Simulation summary

Mg3ZnGe4O12 [C2] was studied in rigid-ion Morse (force field), where its unit cell volume equals 457.6 Å³ and its number of formula units Z equals 2.
BeCd3Se2Te2 [Cmm2] was studied in r²SCAN, where its unit cell volume equals 455.7 Å³, its number of formula units Z equals 2 and its volume per atom equals 28.48 Å³.
Rh2AsBi [P21/c] was studied in r²SCAN, where its cell volume (Z = 4) equals 296.5 Å³ and its volume per atom equals 18.53 Å³.
Li3Ca2PN4 [P21/m] was studied in r²SCAN, where its unit-cell volume (20 atoms) equals 219.0 Å³.
CaYMg [P4/nmm] was studied in r²SCAN, where its unit cell volume (Z = 2) equals 196.0 Å³ and its volume per atom equals 32.66 Å³.
Mg9N2Te6 [P-4m2] was studied in r2SCAN+rVV10, where its unit cell volume equals 408.0 Å³ and its number of formula units Z equals 1.
Within HSE06, La2Ag3Al [Cm] is found to have a unit cell volume of 294.9 Å³, a number of formula units Z of 2 and a volume per atom of 24.57 Å³.
Within PBEsol, PbSnSeS [Pmm2] is found to have a cell volume V of 209.1 Å³ and a number of formula units Z of 2.
Sn [R-3] was studied in PET-OMAD-S (machine-learned potential), where its cell volume V (hexagonal axes, 24 atoms) equals 733.0 Å³ and its volume per atom equals 30.54 Å³.
NaAcS2 [R-3m] was studied in r2SCAN+rVV10, where its cell volume V (hexagonal axes, Z = 3) equals 323.4 Å³ and its volume per atom equals 26.95 Å³.
Within HSE06, Ag2ZnF4 [I4/mmm] is found to have a volume of the unit cell of 200.5 Å³ and a number of atoms in the cell of 14.
Sr2TiSnO6 [I4/m] was studied in SevenNet-l3i5 (machine-learned potential), where its unit-cell volume (Z = 2) equals 259.8 Å³.
Within WC, scheelite ScVO4 is found to have a unit cell volume (24 atoms) of 247.6 Å³.
ZrCuAgIn [F-43m] was studied in r²SCAN, where its unit cell volume equals 285.9 Å³, its number of atoms in the cell equals 16 and its volume per atom equals 17.87 Å³.
MnLi5 [Cmmm] was studied in r2SCAN+rVV10 (remark: not the ground state), where its unit-cell volume equals 227.5 Å³ and its number of formula units Z equals 2.
Within r²SCAN, TiVO4 [Pmc21] is found to have a cell volume V (Z = 2) of 131.7 Å³ and a volume per atom of 10.97 Å³.